DFT results

α-quartz GeO2 | GGA-PBE | unit cell volume 128.6 Å³ | number of atoms in the cell 9
ThGeO4 [I41/amd] | r²SCAN | unit-cell volume 346.6 Å³ | number of formula units Z 4
TiSn3O6 [P4/mmm] | GGA-PBEsol | unit cell volume 126.4 Å³ | number of atoms in the cell 10 | volume per atom 12.64 Å³
LuSc2S4 [C2/m, #12] | GGA-PBEsol | volume of the conventional unit cell 281.9 Å³ | number of atoms in the cell 14
TaAu3Ni [C2/c, #15] | GGA-PBEsol | cell volume (20 atoms) 313.5 Å³ | volume per atom 15.67 Å³
TiAuZnGa [Pmmm, #47] | PET-OMAD-S (machine-learned potential) | volume of the unit cell 61.47 Å³ | number of formula units Z 1 | volume per atom 15.37 Å³
TaAl [Cmmm] | r2SCAN+rVV10 | volume of the conventional unit cell (4 atoms) 65.93 Å³ | volume per atom 16.48 Å³
CaY2S3 [P-3m1] | r²SCAN | unit cell volume (Z = 1) 130.0 Å³ | volume per atom 21.67 Å³
PbTi2SiO6 [P4/mmm, #123] | GGA-PBE | cell volume (Z = 1) 120.1 Å³ | volume per atom 12.01 Å³
InGa2N3 [Cm, #8] | GGA-PBEsol | cell volume 303.0 Å³ | number of formula units Z 4
Pt3S2O2 [P4_232, #208] | SevenNet-l3i5 (machine-learned potential) | unit cell volume 225.7 Å³ | number of formula units Z 2
MgCdTe2 [P-4m2] | GGA-PBEsol | volume of the unit cell 135.2 Å³ | number of formula units Z 1
WRh4 [I4/m, #87] | WC | cell volume V (Z = 2) 140.3 Å³
CuBe4 [P-3m1] | r²SCAN | cell volume V 44.55 Å³ | number of atoms in the cell 5
MnGa2AsO8 [Cmmm, #65] | r2SCAN+U | cell volume (24 atoms) 231.6 Å³
CaCr2As2 [P-3m1, #164] | HSE (remark: not the ground state) | cell volume 109.1 Å³ | number of formula units Z 1 | volume per atom 21.83 Å³